Simulation summary

compound	space group	case	functional	remark	result
half-Heusler ScPtSb	#216	holes	r2SCAN with spin–orbit coupling	The undoped crystal's own electrons and holes change the coefficient by 10 μV/K or more up to 10¹⁸ per cm³ at 600 K and up to 10¹⁹ at 900 K, and the second set's often at heavier doping and lower temperature too. Those values hang on the gap, and on giving electrons and holes the same relaxation time. HSE06 gives these bands a gap of 0.79 eV	highest power factor over relaxation time (with a coefficient of at least 100 microvolt per K, 900 K) 30 ×10¹⁰ W/(m K² s)
CaBO2(OH)	P21/c	holes	HSE06 with spin–orbit coupling	-	highest power factor over relaxation time (300 K) 19 ×10¹⁰ W/(m K² s); highest power factor over relaxation time (600 K) 27 ×10¹⁰ W/(m K² s); highest power factor over relaxation time (900 K) 27 ×10¹⁰ W/(m K² s)
HP-bismuth oxide	#159	conduction electrons	HSE06 with spin–orbit coupling	-	highest power factor over relaxation time (with a coefficient of at least 100 microvolt per K, 300 K) 2.4 ×10¹⁰ W/(m K² s); highest power factor over relaxation time (with a coefficient of at least 100 microvolt per K, 600 K) 6.7 ×10¹⁰ W/(m K² s); highest power factor over relaxation time (with a coefficient of at least 100 microvolt per K, 900 K) 18 ×10¹⁰ W/(m K² s)
Ag2HgSnTe2Se2	C2	holes	r2SCAN with spin–orbit coupling	The undoped crystal's own electrons and holes change the coefficient by 10 μV/K or more up to 10¹⁹ per cm³ at 300 K, up to 10¹⁹ at 600 K and up to 10²⁰ at 900 K, and the second set's often at heavier doping and lower temperature too. Those values, of which some even have their sign reversed, hang on the gap, and on giving electrons and holes the same relaxation time. r2SCAN usually makes a gap too narrow. HSE06 gives these bands a gap of 0.32 eV	highest power factor over relaxation time (300 K) 8.2 ×10¹⁰ W/(m K² s); highest power factor over relaxation time (600 K) 28 ×10¹⁰ W/(m K² s); highest power factor over relaxation time (900 K) 50 ×10¹⁰ W/(m K² s)
ordered Hg0.25Cd0.75Te	#115	conduction electrons	HSE06 with spin–orbit coupling	-	highest power factor over relaxation time (300 K) 1.0 ×10¹⁰ W/(m K² s); highest power factor over relaxation time (600 K) 2.8 ×10¹⁰ W/(m K² s); highest power factor over relaxation time (900 K) 5.1 ×10¹⁰ W/(m K² s)
lanthanum oxyhydride	#129	conduction electrons	HSE06 with spin–orbit coupling	-	highest power factor over relaxation time (300 K) 3.6 ×10¹⁰ W/(m K² s)
Cs2PtH6	Fm-3m	electrons	r2SCAN with spin–orbit coupling	-	highest power factor over relaxation time (300 K) 15 ×10¹⁰ W/(m K² s); highest power factor over relaxation time (600 K) 37 ×10¹⁰ W/(m K² s); highest power factor over relaxation time (900 K) 54 ×10¹⁰ W/(m K² s)
ThSiSe	#139	conduction electrons	r2SCAN with spin–orbit coupling	The undoped crystal's own electrons and holes change the coefficient by 10 μV/K or more up to 10²⁰ per cm³ at 300 K, up to 10²¹ at 600 K and up to 10²¹ at 900 K, and the second set's often at heavier doping and lower temperature too. Those values, of which some even have their sign reversed, hang on the overlap, and on giving electrons and holes the same relaxation time. r2SCAN can close a real gap. HSE06 gives these bands no gap	highest power factor over relaxation time (300 K) 66 ×10¹⁰ W/(m K² s)
BeSiSb2	#122	holes	r2SCAN with spin–orbit coupling	The undoped crystal's own electrons and holes change the coefficient by 10 μV/K or more up to 10¹⁸ per cm³ at 600 K and up to 10¹⁹ at 900 K, and the second set's often at heavier doping and lower temperature too. Those values hang on the gap, and on giving electrons and holes the same relaxation time. r2SCAN usually makes a gap too narrow. HSE06 gives these bands a gap of 0.73 eV	highest power factor over relaxation time (300 K) 4.8 ×10¹⁰ W/(m K² s); highest power factor over relaxation time (600 K) 19 ×10¹⁰ W/(m K² s); highest power factor over relaxation time (900 K) 39 ×10¹⁰ W/(m K² s)
silver zinc aluminum fluoride Ag2ZnAlF7	#74	holes	r2SCAN with spin–orbit coupling	The holes are so heavy that they may hop rather than move in bands, which the calculation assumes	highest power factor over relaxation time (300 K) 3.5 ×10¹⁰ W/(m K² s); highest power factor over relaxation time (600 K) 2.9 ×10¹⁰ W/(m K² s); highest power factor over relaxation time (900 K) 2.4 ×10¹⁰ W/(m K² s)
ordered Ba0.5Sr0.5F2	#141	conduction electrons	r2SCAN with spin–orbit coupling	-	highest power factor over relaxation time (300 K) 3.0 ×10¹⁰ W/(m K² s); highest power factor over relaxation time (600 K) 8.4 ×10¹⁰ W/(m K² s); highest power factor over relaxation time (900 K) 15 ×10¹⁰ W/(m K² s)
barium tellurite	#11	conduction electrons	HSE06 with spin–orbit coupling	-	highest power factor over relaxation time (300 K) 11 ×10¹⁰ W/(m K² s); highest power factor over relaxation time (600 K) 20 ×10¹⁰ W/(m K² s); highest power factor over relaxation time (900 K) 29 ×10¹⁰ W/(m K² s)
magnesium zirconium platinum antimonide MgZrPt2Sb2	#122	holes	r2SCAN with spin–orbit coupling	The undoped crystal's own electrons and holes change the coefficient by 10 μV/K or more up to 10¹⁹ per cm³ at 600 K and up to 10¹⁹ at 900 K, and the second set's often at heavier doping and lower temperature too. Those values hang on the gap, and on giving electrons and holes the same relaxation time. HSE06 gives these bands a gap of 0.46 eV	highest power factor over relaxation time (300 K) 4.6 ×10¹⁰ W/(m K² s); highest power factor over relaxation time (600 K) 15 ×10¹⁰ W/(m K² s); highest power factor over relaxation time (900 K) 30 ×10¹⁰ W/(m K² s)
silver beryllium tin sulfide Ag2BeSnS4	#121	holes	HSE06 with spin–orbit coupling	-	highest power factor over relaxation time (300 K) 16 ×10¹⁰ W/(m K² s); highest power factor over relaxation time (600 K) 38 ×10¹⁰ W/(m K² s); highest power factor over relaxation time (900 K) 54 ×10¹⁰ W/(m K² s)
barium indium oxide BaIn2O4	#14	holes	HSE06	-	highest power factor over relaxation time (300 K) 11 ×10¹⁰ W/(m K² s); highest power factor over relaxation time (600 K) 12 ×10¹⁰ W/(m K² s); highest power factor over relaxation time (900 K) 12 ×10¹⁰ W/(m K² s)
GeTe	Pnma	electrons	r2SCAN with spin–orbit coupling	The undoped crystal's own electrons and holes change the coefficient by 10 μV/K or more up to 10¹⁹ per cm³ at 600 K and up to 10¹⁹ at 900 K, and the second set's often at heavier doping and lower temperature too. Those values hang on the gap, and on giving electrons and holes the same relaxation time. r2SCAN usually makes a gap too narrow. HSE06 gives these bands a gap of 0.48 eV	highest power factor over relaxation time (300 K) 9.9 ×10¹⁰ W/(m K² s); highest power factor over relaxation time (600 K) 27 ×10¹⁰ W/(m K² s); highest power factor over relaxation time (900 K) 52 ×10¹⁰ W/(m K² s)
BaLaAgSeS2	#63	holes	HSE06 with spin–orbit coupling	-	highest power factor over relaxation time (with a coefficient of at least 100 microvolt per K, 300 K) 6.5 ×10¹⁰ W/(m K² s)
anti-Ruddlesden-Popper Ba4Bi2O	-	conduction electrons	r2SCAN with spin–orbit coupling	The undoped crystal's own electrons and holes change the coefficient by 10 μV/K or more up to 10¹⁸ per cm³ at 600 K and up to 10¹⁹ at 900 K, and the second set's often at heavier doping and lower temperature too. Those values hang on the gap, and on giving electrons and holes the same relaxation time. r2SCAN usually makes a gap too narrow. HSE06 gives these bands a gap of 0.48 eV	highest power factor over relaxation time (300 K) 4.6 ×10¹⁰ W/(m K² s)
zirconium tin sulfide Zr3Sn2S8	#12	holes	r2SCAN with spin–orbit coupling	The undoped crystal's own electrons and holes change the coefficient by 10 μV/K or more up to 10¹⁸ per cm³ at 600 K and up to 10¹⁹ at 900 K, and the second set's often at heavier doping and lower temperature too. Those values hang on the gap, and on giving electrons and holes the same relaxation time. r2SCAN usually makes a gap too narrow. HSE06 gives these bands a gap of 1.03 eV	highest power factor over relaxation time (300 K) 7.9 ×10¹⁰ W/(m K² s); highest power factor over relaxation time (600 K) 22 ×10¹⁰ W/(m K² s); highest power factor over relaxation time (900 K) 34 ×10¹⁰ W/(m K² s)
γ-palladium(II) chloride	-	conduction electrons	HSE06 with spin–orbit coupling	-	highest power factor over relaxation time (300 K) 8.1 ×10¹⁰ W/(m K² s); highest power factor over relaxation time (600 K) 22 ×10¹⁰ W/(m K² s); highest power factor over relaxation time (900 K) 38 ×10¹⁰ W/(m K² s)
Ba3GeO4	#31	conduction electrons	HSE06 with spin–orbit coupling	-	highest power factor over relaxation time (300 K) 11 ×10¹⁰ W/(m K² s); highest power factor over relaxation time (600 K) 26 ×10¹⁰ W/(m K² s); highest power factor over relaxation time (900 K) 35 ×10¹⁰ W/(m K² s)
La3PdGa5O14	P321	holes	HSE06 with spin–orbit coupling	The holes are so heavy that they may hop rather than move in bands, which the calculation assumes	highest power factor over relaxation time (300 K) 9.7 ×10¹⁰ W/(m K² s); highest power factor over relaxation time (600 K) 14 ×10¹⁰ W/(m K² s); highest power factor over relaxation time (900 K) 16 ×10¹⁰ W/(m K² s)
tantalum tungsten oxide Ta12WO33	#5	conduction electrons	HSE06 with spin–orbit coupling	-	highest power factor over relaxation time (300 K) 4.0 ×10¹⁰ W/(m K² s); highest power factor over relaxation time (600 K) 7.8 ×10¹⁰ W/(m K² s); highest power factor over relaxation time (900 K) 11 ×10¹⁰ W/(m K² s)
SrMg2O3	Immm	holes	HSE06 with spin–orbit coupling	-	highest power factor over relaxation time (with a coefficient of at least 100 microvolt per K, 300 K) 4.8 ×10¹⁰ W/(m K² s)